DFT results

Na3TlPu2Se6 (C2/m)
functional: r2SCAN+rVV10
formation energy per atom: -1.39 eV atom⁻¹

FrTlS (Pnma)
functional: r2SCAN+rVV10 shifted to the HSE06 gap
static refractive index n(0): 2.37
optical permittivity ε_opt: 5.59
refractive index at 589 nm: 2.57
birefringence in the long-wavelength limit: 0.050
birefringence (λ = 589 nm): 0.054
direct optical absorption onset E_onset at 1 μm⁻¹: 2.89 eV

Fe4NbPt (F-43m, cubic)
functional: r2SCAN
reflectance (λ = 450 nm): 58 %
reflectance (λ = 550 nm): 59 %
reflectance (λ = 633 nm): 60 %
reflectance (λ = 650 nm): 60 %

ordered Mg0.5Cd0.5Se (Pmc2_1, orthorhombic), hole carriers
functional: r2SCAN+SOC
maximum S²σ/τ at 300 K: 7.2 ×10¹⁰ W/(m K² s)
maximum S²σ/τ at 600 K: 19 ×10¹⁰ W/(m K² s)
maximum S²σ/τ at 900 K: 35 ×10¹⁰ W/(m K² s)

boron carbide (B4C) (Cm, monoclinic), B-site vacancy, on the 2a site, fractional coordinates 0.69, 0, 0.81
functional: r2SCAN with HSE06 band edges
remark: further charges may be stable
charge-state transition level (1+/0) referenced to the VBM: 0.54 eV
charge-state transition level (1+/0) under the CBM: 3.26 eV
charge-state transition level (0/1-) referenced to the VBM: 1.35 eV
charge-state transition level (0/1-) under the CBM: 2.45 eV

magnesium chromate (MgCrO4) (Cmcm, orthorhombic)
functional: r2SCAN
compression modulus: 72 GPa

AgCaCuY (F-43m, cubic)
functional: r2SCAN
formation energy per atom: -0.17 eV atom⁻¹

CrF6Tc (C2/m, monoclinic)
functional: r2SCAN+U
average QTAIM atomic volume of Cr: 7.7 Å3
average QTAIM atomic volume of Tc: 12.2 Å3
average QTAIM atomic volume of F: 14.1 Å3